Calculated properties

* orthorhombic IrY4Si3 (space group Pmm2): DFT (r2SCAN) shear modulus 50.1 GPa, Young's modulus 128 GPa, Poisson ratio 0.28, density 5.99 g/cm³, hydrostatic bulk modulus 95.2 GPa, universal anisotropy index 0.35
* Cu3V2O8 (space group P21/c): PBEsol+U electronic permittivity 5.58, ionic permittivity 5.62, refractive index 2.36, birefringence 0.300, reflectance below the gap 0.164, electronic polarisability 21.5 Å³ per formula unit
* calcite-type FeBO3: r2SCAN+U computed least direct gap 2.63 eV
* monoclinic SbTeSe (space group C2/m), (001) facet, outermost layer half a layer of Sb, subsurface Se and, on the other side, outermost layer half a layer of Sb, subsurface Te: r2SCAN+rVV10 mean surface energy 0.44 J/m², mean tensile surface stress averaged over directions 0.6 N/m
* CaLa2Mg2 (space group Cmcm): DFT (r2SCAN) magnetisation 0.060 T, spin polarisation at Fermi level -6 %
* monoclinic Sc6CS5 (space group C2/m): DFT (r2SCAN) mean Bader charge (Sc) 1.67 e, mean Bader charge (C) -2.36 e, mean Bader charge (S) -1.53 e
* RbTl2RuF6 (space group Pmmn): DFT (r2SCAN) nearest neighbours (Ru–F) 1.99 Å, nearest neighbours (Rb–F) 2.72 Å, nearest neighbours (Tl–F) 2.74 Å
* orthorhombic LiLuC2N4 (space group Pbcn): DFT (r2SCAN) quadrupole coupling size (Lu) 782 MHz, highest NQR line (Lu) 167 MHz, field gradient Vzz (C) -4.23 ×10²¹ V/m², field gradient's asymmetry (C) 0.03
* monoclinic Ga2Ba3As4 (space group C2/c): r2SCAN + SOC valence spin splitting 0.00 meV, valence spin splitting coefficient α 0.00 eV Å, conduction spin splitting 0.00 meV, conduction spin splitting coefficient α 0.00 eV Å
* tetragonal AuPdSc (space group I4mm): DFT (r2SCAN) reflectance (450 nm) 40 %, reflectance (550 nm) 37 %, reflectance (633 nm) 26 %, reflectance (650 nm) 27 %
* trigonal Zn2Pt3Hf (space group P-3m1): DFT (r2SCAN) states at Fermi level with spin-orbit coupling 0.38 per eV per atom, cohesive energy with spin-orbit coupling 4.83 eV/atom
* monoclinic Nb7Te12 (space group C2/m): r2SCAN+rVV10 states at Fermi level with spin-orbit coupling 0.52 per eV per atom
* InGaAsP (space group R3m), holes: HSE06 + SOC highest power factor over relaxation time (with a coefficient of at least 100 microvolt per K, 300 K) 3.5 ×10¹⁰ W/(m K² s), highest power factor over relaxation time (with a coefficient of at least 100 microvolt per K, 600 K) 18 ×10¹⁰ W/(m K² s)
* trigonal CoRbTeO6 (space group P312): r2SCAN+U magnetisation 0.17 T
* monoclinic AgYBaO3 (space group P2_1/m): DFT (r2SCAN) field gradient Vzz (Y) 8.79 ×10²¹ V/m², field gradient's asymmetry (Y) 0.01
* hexagonal Sn3La5Se (space group P6_3/mcm): DFT (LDA) shear modulus 33 GPa, Young's modulus 83 GPa
* hexagonal Zn2PtGe (space group P6_3/mmc): DFT (PBEsol) lowest optical phonon at the zone centre (negative if imaginary) 38.31 cm⁻¹
* orthorhombic CdBa2Te3 (space group Pnma), (100) facet: r2SCAN+rVV10 surface energy 0.6 J/m²
* orthorhombic YNaSiO4 (space group Pnma), evaluated at temperature T = 300 K: DFT (r2SCAN) lattice thermal conductivity (a) 4.5 W/(m K), lattice thermal conductivity (b) 6.4 W/(m K), lattice thermal conductivity (c) 5.5 W/(m K)
* monoclinic Sn5MnV2Si (space group C2): DFT (r2SCAN) lattice constant a 5.308 Å, lattice constant b 9.152 Å, lattice constant c 7.219 Å, density 7.373 g/cm³, mean distance to the nearest neighbour 2.736 Å, β of the conventional cell 90.83 °
* orthorhombic CuPbO2Cl (space group Cmcm): DFT (r2SCAN) electron density of states mass 11 m_e, effective density of conduction states at 300 K 8.7e+20 per cm³, distance to the next conduction band 0.00 eV, hole mass 1.3 m_e, hole density of states mass 3.6 m_e, effective density of valence states at 300 K 1.7e+20 per cm³
* cubic BAs (space group F-43m): r2SCAN with independent particles and G0W0's gap, at 589 nm birefringence at 589 nm, if that lies below the direct gap 0.000, refractive index at 589 nm, if that lies below the direct gap 3.01
* monoclinic CrAl24Ga7N32 (space group Cm): DFT (r2SCAN) (remark: the magnetic order is undecided) largest atomic moment 2.28 μB, magnetisation 0.05 T, lead of parallel spins over the best other order 0.0 meV per magnetic atom
* orthorhombic Cs2P2SO5 (space group Imm2): DFT (PBEsol) mean electronic relative permittivity 2.447, long-wavelength refractive index (mean over directions) 1.564